Within r²SCAN+rVV10, ScTe (Fm-3m) is found to have a volume of the unit cell (8 atoms) of 201.2 Å³.
AlIn2Ga9N12 (P31m) was studied in PBEsol, where its conventional cell volume (Z = 1) equals 285.8 Å³ and its volume per atom equals 11.91 Å³.
SnWO5 (Pm) was studied in CHGNet 0.3.0 (machine-learned potential), where its unit-cell volume equals 99.14 Å³, its number of atoms in the cell equals 7 and its volume per atom equals 14.16 Å³.
Rh2P (Fm-3m) was studied in PBEsol, where its cell volume V equals 165.0 Å³ and its number of atoms in the cell equals 12.
Within RPBE, Ga4PN3 (P-43m) is found to have a unit cell volume of 113.0 Å³, a number of atoms in the cell of 8 and a volume per atom of 14.12 Å³.
Within PBEsol, NbSi (Cmmm) is found to have a volume of the conventional unit cell of 61.66 Å³ and a number of atoms in the cell of 4.
Within r2SCAN, Ta2PtSn3 (Cmmm) is found to have a conventional cell volume (12 atoms) of 273.2 Å³.
MnHfTe (P4/nmm) was studied in r2SCAN, where its unit cell volume (6 atoms) equals 137.8 Å³.
ZnNi2SbO6 (R3) was studied in r²SCAN+U, where its conventional cell volume (hexagonal axes) equals 311.7 Å³ and its number of atoms in the cell equals 30.
ScHO2 (Cmc2_1) was studied in PET-OMat-S+D3(BJ) (machine-learned potential), where its cell volume V (16 atoms) equals 168.1 Å³.
Within PBEsol, Cu2MnAlO4 (P-3m1) (remark: doubtful) is found to have a unit cell volume of 79.36 Å³ and a number of atoms in the cell of 8.
Within r2SCAN, ZnTe (Pmmn) is found to have a unit cell volume (12 atoms) of 370.7 Å³.
Ag3TeSe3Br (R3m) was studied in PET-OMat-S (machine-learned potential), where its cell volume V (hexagonal axes, 24 atoms) equals 709.5 Å³.
Zn2ZrTiN4 (Pmc2_1) was studied in r2SCAN, where its unit cell volume equals 203.0 Å³ and its number of atoms in the cell equals 16.
Within HSE06+D3, CaSnI4 (C2/m) is found to have a unit cell volume (Z = 2) of 462.5 Å³.
Within r²SCAN+U, CsMoF3 (I4/mcm) is found to have a unit-cell volume (Z = 4) of 396.4 Å³.
Within AM05, chalcopyrite-type ZnSnSb2 is found to have a volume of the conventional unit cell (Z = 4) of 511.6 Å³.
Within PBEsol, SnSi5Ge4 (Imm2) is found to have a volume of the conventional unit cell of 446.2 Å³, a number of formula units Z of 2 and a volume per atom of 22.31 Å³.
VS2 (P4_2/mnm) was studied in PET-MAD-S 1.6 (machine-learned potential), where its unit cell volume equals 104.9 Å³, its number of formula units Z equals 2 and its volume per atom equals 17.49 Å³.
ZrTiO4 (Pmmm) was studied in r2SCAN, where its unit cell volume equals 140.7 Å³, its number of atoms in the cell equals 12 and its volume per atom equals 11.72 Å³.
Within PET-OMAD-S+D3(BJ) (machine-learned potential), SrHfS3 (P4mm) is found to have a unit-cell volume of 116.9 Å³ and a number of formula units Z of 1.
Within r2SCAN, CoIr16Si15 (Cm) is found to have a volume of the unit cell of 893.4 Å³ and a number of formula units Z of 2.
Within r2SCAN, GeSb2S4 (I-4m2) is found to have a unit cell volume of 322.8 Å³, a number of formula units Z of 2 and a volume per atom of 23.06 Å³.
Co4SbAs3S4 (P1) was studied in HSE06, where its cell volume V (12 atoms) equals 177.5 Å³ and its volume per atom equals 14.79 Å³.